DFT results

Ruddlesden-Popper SrGd₂Al₂O₇
functional: DFT (r2SCAN)
atomic volume: 11.3 A^3/atom

AuCu3-type USn₃
functional: hybrid DFT (HSE06)
remark: not the ground state; doubtful
spin polarization P close to the Fermi level: 20.80 %
largest local magnetic moment (spin contribution): 2.604 μ_B

PbClF (001) [P4/nmm]/PrOCl (001) [P4/nmm] interface
functional: r2SCAN+rVV10 with HSE06 band edges
remark: 4f levels left out
barrier height for holes going from PbClF to PrOCl: -0.534 eV
barrier height for electrons going from PrOCl to PbClF: -2.14 eV

clinobarylite (BaBe₂Si₂O₇), K-on-Ba substitution (KBa)
functional: hybrid DFT (HSE06)
remark: further charges may be stable
(0/-) CTL above the VBM: 0.72 eV
(0/-) CTL below the CBM: 6.92 eV

orthorhombic LaNi₂In in Pmma
functional: DFT (r2SCAN)
volume-normalized absorption cross section of a small nanosphere in water (400–700 nm): 18 μm²/μm³
volume-normalized absorption cross section of a small nanosphere in water (700–1350 nm): 5.5 μm²/μm³

orthorhombic C₆H₈MnN₂O₄S in Cmcm
functional: r2SCAN+rVV10
calculated E_g: 3.09 eV

rhombohedral Ca₃Ni₂Al₇ in R-3m
functional: DFT (r2SCAN)
ħω_p (intraband, unscreened): 4.25 eV
minimum unscreened ħω_p over polarizations: 3.75 eV
lowest plasmon frequency: 13.98 eV
localised surface plasmon Q factor (−ε_1/ε_2) for 633 nm light: 0.15
solar absorptivity of the opaque material: 37 %
luminous transmittance of a 10 nm thick film: 29 %

KLi2AsSe4 in I-42m, As on Li's site, in the growth that favours it most
functional: r2SCAN+rVV10 with HSE06 band edges
remark: further charges may be stable
ΔE_f(q = +2) with the Fermi energy at the VBM: -0.19 eV
ΔE_f(q = +1) with the Fermi energy at the VBM: 0.60 eV
ΔE_f(q = 0) with the Fermi energy at the VBM: 1.59 eV

rhombohedral Sn₃Sb₄ in R-3m
functional: r2SCAN+rVV10
crystallographic density D_x: 6.87 g/cm3
energy of cohesion: 3.08 eV per atom
electronic DOS g(E_F): 0.347 per eV per atom

tetragonal SrCaSbF₂ in I4mm
functional: DFT (r2SCAN)
number of electrons in occupied 5s states per Sb atom: 1.8
centroid of the occupied Sb 5s PDOS (E_F = 0): -8.75 eV
number of electrons in occupied 5p states per Sb atom: 4.4
centroid of the occupied Sb 5p PDOS (E_F = 0): -1.81 eV
number of electrons in occupied 2p states per F atom: 5.8
centroid of the occupied F 2p PDOS (E_F = 0): -6.80 eV

monoclinic Ag₄SbTe₂ in C2
functional: r2SCAN+rVV10
Ag-4d N(E_F) per eV per Ag atom: 0.062
Sb-5s N(E_F) per eV per Sb atom: 0.018
Sb-5p N(E_F) per eV per Sb atom: 0.48
Te-5s N(E_F) per eV per Te atom: 0.008
Te-5p N(E_F) per eV per Te atom: 0.49

trigonal CaZn₂P₂ in P-3m1, element: Zn
functional: r2SCAN, initial state alone
average Zn 2p3/2 binding energy in the initial-state approximation: 1021.21 eV
span of 2p3/2 core-level energies over all zinc sites without final-state effects: 0.00 eV

triclinic C₁₆H₁₁Cl₄CsO₆ in P-1, positive charge carriers (holes)
functional: r2SCAN + spin-orbit coupling
remark: The holes are so heavy that they may hop rather than move in bands, which the calculation assumes
Seebeck coefficient (1e+18 cm⁻³ doping, 300 K): 724 μV K⁻¹
Seebeck coefficient (1e+19 cm⁻³ doping, 300 K): 525 μV K⁻¹
Seebeck coefficient (1e+20 cm⁻³ doping, 300 K): 326 μV K⁻¹
Seebeck coefficient (1e+21 cm⁻³ doping, 300 K): 120 μV K⁻¹

rhombohedral YScTeS in R3m
functional: DFT (r2SCAN)
volume-normalized absorption cross section of a small nanosphere in water (400–700 nm): 21 μm²/μm³
volume-normalized absorption cross section of a small nanosphere in water (700–1350 nm): 8.0 μm²/μm³

monoclinic CoNiRh in P2₁/m
functional: DFT (r2SCAN)
magnetisation μ_0M: 1.19 T
spin polarization at E_F: -61 %

orthorhombic Hf₃ZnN in Cmcm, (1 3 0) surface plane
functional: r2SCAN+rVV10
surface energy: 2.21 J m⁻²